Calculated properties

formula & space group & case & measured & theory & remark & result \\
\hline
Ce$_2$Ta$_3$Nb$_3$S$_{12}$ & P$\bar{6}$2m & - & - & r2SCAN & - & density 5.93 g/cm3; E$_{compound}$ − E$_{competing}$ phases -3 meV/atom; cohesion energy 5.94 eV/atom \\
LiBa$_3$Ru$_2$O$_9$ & Cmcm & - & - & r2SCAN & - & density 6.19 g/cm3; E$_{compound}$ − E$_{competing}$ phases -53 meV/atom; cohesion energy 5.21 eV/atom \\
Cs$_2$I$_2$S$_5$O & Cm & - & - & r2SCAN & - & density 3.645 g/cm3; mean nearest-neighbor separation 2.455 Å; a-axis lattice constant 12.67 Å; unit cell dimension b 7.522 Å; cell length c 8.229 Å; ∠(a, c) of the conventional cell 126.1 deg \\
InGaTe$_2$ & I4/mcm & - & - & LDA & - & density 6.64 g/cm3; E$_{compound}$ − E$_{competing}$ phases 43 meV/atom; N(E$_F$) 0.11 per eV per atom \\
Ag$_2$IrGa & Amm2 & - & - & r2SCAN & - & density 12.32 g/cm3; E$_{compound}$ − E$_{competing}$ phases 60 meV/atom; cohesion energy 4.09 eV/atom; N(E$_F$) 0.26 per eV per atom \\
Fe-P-Ti metallic glass (17 at.% P and 14 at.% Ti, balance Fe) & - & - & - & r2SCAN & a learned potential made the glass & density 6.689 g/cm3; ⟨CN⟩ 12.275; average distance between bonded atoms 2.608 Å; formation energy -0.201 eV/atom \\
K$_2$Ga$_2$O$_2$TeS & Pmm2 & 3 + 3 superlattice & - & r2SCAN & - & density 3.691 g/cm3; mean nearest-neighbor separation 2.235 Å; a-axis lattice constant 3.351 Å; unit cell dimension b 3.991 Å; cell length c 41.32 Å; mean Te–neighbor distance (2 nearest neighbors) 2.645 Å \\
ZrWNbC$_3$ & P3m1 & - & - & r2SCAN & - & density 9.763 g/cm3; mean nearest-neighbor separation 2.235 Å; a-axis lattice constant 3.191 Å; cell length c 7.794 Å; mean distance between the zirconium site and the 6 closest atoms 2.315 Å \\
RbCa23Zr3TaO32 & Amm2 & - & - & r2SCAN0 & - & density 3.75 g/cm3; E$_{compound}$ − E$_{competing}$ phases 35 meV/atom \\
Y$_4$Ge & P2$_1$/c & - & - & r2SCAN & - & density 4.78 g/cm3; E$_{compound}$ − E$_{competing}$ phases 41 meV/atom; cohesion energy 4.53 eV/atom; N(E$_F$) 0.53 per eV per atom \\
AgPb$_7$Al$_{16}$Te$_{32}$ & I422 & - & - & HSEsol & - & density 5.85 g/cm3; E$_{compound}$ − E$_{competing}$ phases 37 meV/atom \\
Re$_2$Ru$_3$Ir$_7$ & Amm2 & - & - & r2SCAN & - & density 19.91 g/cm3; E$_{compound}$ − E$_{competing}$ phases 2 meV/atom; cohesion energy 7.14 eV/atom; N(E$_F$) 0.65 per eV per atom \\
MgIn3Bi2 & I41/amd & - & - & r2SCAN+rVV10 & - & density 7.75 g/cm3 \\
CuAlGeSiAs$_4$ & I$\bar{4}$ & - & - & r2SCAN & - & density 4.72 g/cm3; E$_{compound}$ − E$_{competing}$ phases 3 meV/atom; cohesion energy 3.65 eV/atom \\
NpGe3 & Pm-3m & - & - & r2SCAN & - & density 9.82 g/cm3 \\
Cu$_3$FeO$_3$ & Amm2 & - & - & r2SCAN+U & - & density 6.47 g/cm3; E$_{compound}$ − E$_{competing}$ phases 162 meV/atom \\
Na$_2$La$_2$Cu(BO$_3$)$_3$ & Amm2 & - & - & r2SCAN & - & density 4.40 g/cm3; E$_{compound}$ − E$_{competing}$ phases 84 meV/atom; cohesion energy 6.08 eV/atom \\
IrZn$_2$ & I4/mmm & - & - & r2SCAN & - & density 13.15 g/cm3; E$_{compound}$ − E$_{competing}$ phases 68 meV/atom; cohesion energy 3.58 eV/atom; N(E$_F$) 0.23 per eV per atom \\
HoCdMnScO$_6$ & Pc & - & - & r2SCAN+U & - & density 7.04 g/cm3; E$_{compound}$ − E$_{competing}$ phases 31 meV/atom \\
ZrTe$_3$ (zirconium tritelluride) & P2$_1$/m & - & density 6970 kg/m³ & r2SCAN+rVV10 & - & density 6.67 g/cm3; E$_{compound}$ − E$_{competing}$ phases -16 meV/atom; cohesion energy 4.20 eV/atom; N(E$_F$) 0.30 per eV per atom \\
Ag2O3 & Fdd2 & - & density 7.084 g/cm³ & r2SCAN+rVV10 & - & density 7.16 g/cm3; cohesion energy 3.07 eV/atom \\
chalcopyrite lithium indium selenide & I$\bar{4}$2d & - & LiInSe2 (orthorhombic, Pna21): density 4.47 g/cm³ & r2SCAN+rVV10 & - & density 4.49 g/cm3; E$_{compound}$ − E$_{competing}$ phases -55 meV/atom; cohesion energy 3.44 eV/atom \\
RhSb$_2$ (rhodium diantimonide) & P$\bar{1}$ & - & RhSb2 (P21/c): density 8.89 g/cm³ (X-ray) & r2SCAN+D4 & - & density 8.33 g/cm3; E$_{compound}$ − E$_{competing}$ phases 192 meV/atom; N(E$_F$) 0.19 per eV per atom \\
TaTc$_{24}$Ge$_4$ & I$\bar{4}$3m & no spin & - & r2SCAN & - & density 11.05 g/cm3; cohesion energy 6.01 eV/atom; N(E$_F$) 0.792 per eV per atom \\